According to r2SCAN, Nd2O2Se (P-3m1) (remark: 4f levels left out) has a hull distance of 0.0 meV atom⁻¹ and a density ρ of 6.78 g/cm³.
According to r2SCAN shifted to the HSE06 gap, F6PdRb2 (P63mc) has a refractive index at 589 nm (E ⊥ c) of 1.64 and an index of refraction for c-polarized light (589 nm) of 1.62.
At the r2SCAN+rVV10 level, GaSSb (Cmc21) shows a Ga 4s orbital occupancy per atom of 1.1, an occupied Ga 4s band centre relative to E_F of -7.77 eV, a Ga 4p orbital occupancy per atom of 1.7, a Sb 5s orbital occupancy per atom of 1.7, an occupied Sb 5s band centre relative to E_F of -9.09 eV and a Sb 5p orbital occupancy per atom of 3.2.
At the HSE06 level, C3NbTa4V (P3m1) shows a formation enthalpy of -0.71 eV/atom.